Calculated properties

MgFe2NbO6 (P1) / r²SCAN+U / magnetisation 0.11 T